Calculated properties

At the r2SCAN level, Nb7Fe6 [R-3m] shows a unit-cell volume (hexagonal axes, Z = 3) of 587.3 Å³ and a volume per atom of 15.06 Å³.